Computed values

ReS2Se2W (P-6m2, No. 187)
functional: r2SCAN+D3(BJ)
volume of the unit cell: 117.1 Å³
number of formula units Z: 1